Calculated properties

compound	symmetry	theory	remark	magnetic moment per formula unit [μB]
BeIr2PaSi	I4mm	r²SCAN	-	0.56
Cu2Ni3Ir	P-3m1	MVS	doubtful; another spin order may be lower	3.35
ScBiO3	R3c	HSEsol	-	0.00
CdCu3K4F12	Im-3m	r2SCAN+U	-	0.00